Calculated properties

formula	space group	system	theory	result
ZnIn4Ga5	#5	-	r²SCAN	ΔE_hull 61 meV per atom; energy of cohesion 2.47 eV atom⁻¹; DOS at E_F 0.42 per eV per atom; γ_band 9.8 mJ/(mol K²); theoretical density 6.84 g/cm³
VZn7	#225	-	PBEsol+DMFT	Sommerfeld parameter γ 15.048 mJ/(mol K²)
AgCo4	I4/m	+3% biaxial strain in the (001) plane	PBEsol+DMFT	Sommerfeld parameter γ 103.35 mJ/(mol K²)
Ag3Ga2	#62	-	r²SCAN	ΔE_hull 75 meV per atom; energy of cohesion 2.79 eV atom⁻¹; DOS at E_F 0.30 per eV per atom; γ_band 3.55 mJ/(mol K²); theoretical density 8.73 g/cm³
Ti4Ni3Pd2	C2/m	-	r²SCAN	ΔE_hull 93 meV per atom; energy of cohesion 4.94 eV atom⁻¹; DOS at E_F 0.77 per eV per atom; γ_band 16.20 mJ/(mol K²); theoretical density 7.72 g/cm³
Y4Ir3Pd	P4/mmm	-	r²SCAN	ΔE_hull 2 meV per atom; energy of cohesion 6.14 eV atom⁻¹; DOS at E_F 0.44 per eV per atom; γ_band 8.40 mJ/(mol K²); theoretical density 10.64 g/cm³; DFT+SOC formation energy -0.869 eV atom⁻¹
BaAg2AuIn	#44	-	r²SCAN	ΔE_hull 37 meV per atom; energy of cohesion 3.12 eV atom⁻¹; DOS at E_F 0.36 per eV per atom; γ_band 4.30 mJ/(mol K²); theoretical density 8.68 g/cm³; DFT+SOC formation energy -0.406 eV atom⁻¹
La2YP3	#164	-	r2SCAN+rVV10	ΔE_hull 15 meV per atom; energy of cohesion 5.73 eV atom⁻¹; DOS at E_F 0.04 per eV per atom; γ_band 0.60 mJ/(mol K²); theoretical density 4.90 g/cm³